{"formula": "orthorhombic K2BC3N3", "sg": "No. 43", "xc": "r2SCAN meta-GGA", "electron effective mass m* [mₑ]": 5.20}
{"formula": "rhombohedral Mg2Cd3S2Se3", "sg": "No. 160", "xc": "BEEF-vdW", "electron effective mass m* [mₑ]": 0.14}